Calculated properties

## Zn2Pd2SrBa [P-3m1]
r2SCAN results
modulus of elasticity in shear: 19.8 GPa
elastic modulus: 52.5 GPa
Poisson ratio (ν): 0.33
volumetric mass density: 6.24 g/cm^3
bulk modulus of elasticity: 48.7 GPa
universal elastic anisotropy index: 0.33

## Al2TeS5 [P1]
r2SCAN+rVV10 results
energy of the self-trapped hole level above the valence band maximum: 1.05 eV
STH binding energy: 0.36 eV

## La3SiO2N3 [Fmm2]
r2SCAN results
square of the largest thickness-shear coupling factor k: 4.2 %
maximum e_31,f of a clamped film: 0.90 C/m2
energy-harvesting figure of merit FOM_max: 1.3 GPa

## C4H22Cl3NdO10 [P-1]
r2SCAN+rVV10 results
remark: 4f levels left out
energy above the convex hull: 67 meV per atom
volumetric mass density: 2.16 g/cm^3

## MgCd3Se2S2 [R3m], (4,4) superlattice
HSE06 results
E_f: -0.92 eV atom⁻¹

## Sc2Dy3S7 [C2/m]
r2SCAN results
elastic tensor component C46: 3.2 GPa

## GaB2As2Sb [Imm2], +1% biaxial strain in the (100) plane
r2SCAN results
atomic volume: 18.1 Å³/atom

## C30H18O6 [P-1]
r2SCAN+rVV10 results
hole mass along an axis tilted 11° from [011]: 0.64 m0
hole effective mass m_h* at 19° from [010]: 2.5 m0
hole mass 4° off the bc-plane normal: 19 m0

## NiGeTaO6 [P4_2nm]
r2SCAN+U results
ratio of bulk modulus to shear modulus: 2.12
compressional wave velocity: 6.79 km s⁻¹
v_t: 3.65 km s⁻¹
average acoustic velocity: 4.08 km s⁻¹
T_D: 559 K
minimum lattice thermal conductivity κ_min: 1.7 W/m-K

## PtGaO4 [I41md], at 300 K
r2SCAN results
lattice thermal conductivity: 23 W/m-K
isotopically pure lattice thermal conductivity: 23 W/m-K
lattice thermal conductivity at a grain size of 100 nm: 13 W/m-K
thermal diffusivity due to phonons: 7.9 mm²/s
heat capacity at constant volume (C_v): 2.87 MJ/(m³ K)
heat-capacity-weighted anharmonic linewidth-to-frequency ratio in percent: 0.77

## Sc4Cu3Ga16 [P4/mmm]
r2SCAN results
spectral width of the hyperbolic regime: 0.00 eV
mean imaginary part of the interband dielectric function from 800 to 2500 nm: 56

## ScMo6S8 [P1]
r2SCAN results
worst-axis resistivity scaling figure of merit ρ_0 × λ: 54.6 ×10⁻¹⁶ Ω m²